DFT (r2SCAN) predicts that the (101̄4) ordered Ga₀.₅Al₁.₅O₃ surface [R3̄, no. 148] (terminated by 4 O over GaAl₃) has an outer atoms move out from slab middle (O) of -0.04 Å.